First-principles data

Task: estimate the DFT (r2SCAN) result for tetragonal AgAu2O4 in I4_1/a.
Answer: E_above_hull 0.0 meV atom⁻¹, E_coh per atom 3.20 eV per atom, density 10.35 g cm⁻³ and DFT+SOC formation energy -0.221 eV per atom

Q: What does PBEsol+DMFT give for hexagonal MnIrP in P-62m?
A: The largest long-lived d-shell local moment in the paramagnetic state is 3.256 Bohr magnetons and the maximum instantaneous local moment of a d shell is 3.472 Bohr magnetons.

Task: estimate the r²SCAN+rVV10 with HSE06 band edges result for Fe on the Sr site in tetragonal Sr4As2O in I4/mmm (site 4c at 0 0.5 0).
Answer: unpaired electron count at charge +1 5, unpaired electron count at charge 0 4 and unpaired electron count at charge -1 3

Q: What does hybrid DFT (HSE06) give for triclinic CoP2O7 in P-1?
A: The computed bandgap energy is 2.29 eV.

Q: What does DFT (r2SCAN) give for rhombohedral Hf6Zn7 in R-3m?
A: The ⟨q_Bader⟩(Hf) is 0.77 e and the ⟨q_Bader⟩(Zn) is -0.66 e.

Task: estimate the HSE12s result for Mo2AuC in R3m.
Answer: V/N 13.6 Å^3/atom

Q: What does hybrid DFT (HSE06) give for monoclinic Sr6Se3TeS2 in C2/m (remark: without LO-TO splitting)?
A: The highest phonon wavenumber at q = 0 (without LO–TO splitting) is 204 cm^-1.

Task: estimate the DFT (r2SCAN) result for orthorhombic Sc2Sn5 in Pmmn.
Answer: ρλ figure of merit along the worst transport axis 41.1 ×10⁻¹⁶ Ω m²

Q: What does r²SCAN+U give for MnCrTi(PO4)3 in R3c?
A: The V/N is 12.2 Å^3/atom.

Task: estimate the r²SCAN+U result for the (01-12) surface of ZnWF6 in R-3 (ending in half a plane of F over 2 F and ZnW).
Answer: filled surface-state position with respect to the VB maximum 0.34 eV and mean of the two principal surface stresses (tension positive) 0.2 N/m

Q: What does r²SCAN+rVV10 give for R-3m KTbS2(0001) on R-3c Al2O3(0001)?
A: The interfacial work of separation is 0.715 J m⁻², the shortest interatomic distance across the interface is 2.49 Å and the dipole potential step across the interface is -2.37 eV.

Task: estimate the r²SCAN+D3(BJ) result for trigonal Zr3S4Te2 in P3m1 (at 3 GPa).
Answer: V/N 23.5 Å^3/atom

Q: What does PBEsol+SOC give for hexagonal PtTe in P6_3/mmc?
A: The average DOS within approximately ±0.4 eV of the Fermi level is 0.564 states/eV per atom.

Task: estimate the DFT (r2SCAN) result for Pd2GaAl8 in C2/m.
Answer: computed bandgap energy 0.00 eV

Task: estimate the r²SCAN shifted to the HSE06 gap result for cubic K2LaPuO6 in Fm-3m.
Answer: threshold energy for direct absorption of 10 per micrometer 3.55 eV, absorption coefficient at 589 nm from direct transitions 0.00 per μm and ideal PCE at 0.5 μm absorber thickness (direct transitions only) 1.5 %

Task: estimate the hybrid DFT (HSE06) result for rhombohedral perovskite LaAlO3.
Answer: formation energy -3.50 eV per atom
When it is measured, the formation enthalpy is -3588 kJ/mol for La2Al2O6 (298 K).

Q: What does DFT (r2SCAN) give for tetragonal LaVO4 in I4_1/a?
A: The 1D u_rms(La) at 298 K is 0.076 Å, the 1D u_rms(V) at 298 K is 0.070 Å and the 1D u_rms(O) at 298 K is 0.096 Å.

Task: estimate the DFT (r2SCAN) result for Bi2O2(TeO3) in C2/c.
Answer: high-frequency relative permittivity 5.22

Q: What does r²SCAN+rVV10 give for a film of α-CaF2(111) on orthorhombic Ag3PSe4(010)?
A: The interfacial work of separation is 0.333 J m⁻², the shortest interatomic distance across the interface is 2.56 Å and the dipole potential step across the interface is -0.329 eV.

Task: estimate the DFT (r2SCAN) result for tetragonal CaZnAl3 in I-4m2.
Answer: absorption cross section per particle volume (C_abs/V) for a small sphere immersed in water, 400 to 700 nm 8.7 μm²/μm³ and absorption cross section per particle volume (C_abs/V) for a small sphere immersed in water, 700 to 1350 nm 5.0 μm²/μm³

Q: What does r²SCAN+rVV10 give for monoclinic Cs2Na2NpTe4 in C2/m?
A: The electric field gradient (EFG) Vzz at cesium nuclei is -2.17 ×10²¹ V/m², the EFG asymmetry (Cs) is 0.77, the Cs quadrupolar coupling constant CQ (absolute value) is 0.180 MHz, the highest zero-field quadrupole resonance frequency of the Cs nuclei is 0.036 MHz, the electric field gradient (EFG) Vzz at sodium nuclei is 0.22 ×10²¹ V/m² and the EFG asymmetry (Na) is 0.07.

Task: estimate the DFT (r2SCAN) result for Sr2MgAu2Zn in Ibam.
Answer: electric field gradient (EFG) Vzz at strontium nuclei 1.79 ×10²¹ V/m², EFG asymmetry (Sr) 0.15, Sr quadrupolar coupling constant CQ (absolute value) 13.2 MHz, highest zero-field quadrupole resonance frequency of the Sr nuclei 2.19 MHz, electric field gradient (EFG) Vzz at magnesium nuclei -0.35 ×10²¹ V/m² and EFG asymmetry (Mg) 0.55

Task: estimate the DFT (r2SCAN) result for the (100) face of tetragonal ZrTaCoSi2 in I-4m2 (3.8 Å film).
Answer: net magnetic moment μ 0.25 μB per atom

Q: What does r²SCAN+rVV10 give for a film of hexagonal NbSe2(0001) on tetragonal Ba4Sb2O(101)?
A: The shortest interatomic distance across the interface is 3.09 Å and the dipole potential step across the interface is 2.96 eV.

Task: estimate the r²SCAN+rVV10 result for RbSb in P21/c.
Answer: B0 16 GPa

Q: What does DFT (r2SCAN) give for cubic Ru3Ga in Fm-3m?
A: The net magnetic moment μ is 0.66 μB per atom.

Task: estimate the DFT (LDA) result for Pb on the Sn site (site 1 of 5) in triclinic ordered Sn0.3125Ge0.3125Si0.375 in P1 (1 in 10).
Answer: computed electronic gap between occupied and empty levels 0.000 eV

Q: What does DFT (r2SCAN) give for monoclinic AgAu6Zn3 in P2_1/m?
A: The electric field gradient (EFG) Vzz at silver nuclei is -0.52 ×10²¹ V/m² and the EFG asymmetry (Ag) is 0.73.

Task: estimate the hybrid DFT (HSE06) result for trigonal GeB39As37Te in P3.
Answer: computed bandgap energy 1.65 eV

Task: estimate the r²SCAN+rVV10 result for CuZr4Te8 in F-43m.
Answer: absorption cross section per particle volume (C_abs/V) for a small sphere immersed in water, 400 to 700 nm 17 μm²/μm³ and absorption cross section per particle volume (C_abs/V) for a small sphere immersed in water, 700 to 1350 nm 5.5 μm²/μm³

Task: estimate the DFT (r2SCAN) result for tetragonal PdCuAu2 in P4/mmm.
Answer: formation energy -0.10 eV per atom

Q: What does DFT (r2SCAN) give for rhombohedral Ti3TaCo4 in R-3m?
A: The formation energy is -0.34 eV per atom.